Q: What does PBEsol+DMFT at 300 K with a fixed double counting give for CoNi2Zn (Fm-3m) (double counting: fixed, kelvin: 300)?
A: The magnetic-ion character at the poorer band edge in DMFT, set to 0 if gapless or if a wide band determines the gap is 0.00 %.

Task: estimate the PBEsol+DMFT at 600 K result for Ba3Sc2GeV2AsO5 (#107) (double counting: following, bands: pbesol, kelvin: 600).
Answer: magnetic-ion character at the poorer band edge in DMFT, set to 0 if gapless or if a wide band determines the gap 0.00 %

Q: What does r²SCAN+DMFT at 600 K with a fixed double counting give for TiCd2 (#191) (double counting: fixed, bands: r2scan, kelvin: 600)?
A: The magnetic-ion character at the poorer band edge in DMFT, set to 0 if gapless or if a wide band determines the gap is 0.00 %.

Q: What does PBEsol+DMFT at 600 K with a fixed double counting give for Co13Ir2Pd2B2 (#10) (double counting: fixed, bands: pbesol, kelvin: 600)?
A: The magnetic-ion character at the poorer band edge in DMFT, set to 0 if gapless or if a wide band determines the gap is 0.00 % and the site-averaged persistent magnetic moment μ_Co in DMFT is 1.16 Bohr magnetons.

Q: What does PBEsol+DMFT at 600 K with a fixed double counting give for La2Ni4GeP3 (P4mm)?
A: The magnetic-ion character at the poorer band edge in DMFT, set to 0 if gapless or if a wide band determines the gap is 0.00 %.

Q: What does PBEsol+DMFT at 600 K with a fixed double counting give for Ti4Mn2InAl (P-4m2) (double counting: fixed, bands: pbesol, kelvin: 600)?
A: The magnetic-ion character at the poorer band edge in DMFT, set to 0 if gapless or if a wide band determines the gap is 0.00 %.

Q: What does r²SCAN+DMFT at 600 K with a fixed double counting give for Fe2CoBe7Al2 (R-3m) (double counting: fixed, bands: r2scan, kelvin: 600)?
A: The magnetic-ion character at the poorer band edge in DMFT, set to 0 if gapless or if a wide band determines the gap is 0.00 %.

Q: What does PBEsol+DMFT at 600 K give for MnMoO6 (Pc) (double counting: following, bands: pbesol, kelvin: 600)?
A: The magnetic-ion character at the poorer band edge in DMFT, set to 0 if gapless or if a wide band determines the gap is 0.00 %.

Task: estimate the PBEsol+DMFT at 600 K with J = 0.7 eV and a fixed double counting result for FeCo2Pd2Pt (#38) (j: 0.7, double counting: fixed, bands: pbesol, kelvin: 600).
Answer: magnetic-ion character at the poorer band edge in DMFT, set to 0 if gapless or if a wide band determines the gap 0.00 %

Task: estimate the PBEsol+DMFT at 600 K with a fixed double counting result for MoMn5C2 (Cmmm) (double counting: fixed, bands: pbesol, kelvin: 600).
Answer: magnetic-ion character at the poorer band edge in DMFT, set to 0 if gapless or if a wide band determines the gap 0.00 %

Task: estimate the r²SCAN+DMFT at 600 K with a fixed double counting result for LiMn2Ga (#225) (double counting: fixed, bands: r2scan, kelvin: 600).
Answer: magnetic-ion character at the poorer band edge in DMFT, set to 0 if gapless or if a wide band determines the gap 0.00 % and site-averaged persistent magnetic moment μ_Mn in DMFT 3.42 Bohr magnetons

Task: estimate the r²SCAN+DMFT at 600 K with U = 6 eV result for MnF3 (manganese trifluoride) (#15) (u: 6.0, double counting: following, bands: r2scan, kelvin: 600).
Answer: magnetic-ion character at the poorer band edge in DMFT, set to 0 if gapless or if a wide band determines the gap 84 %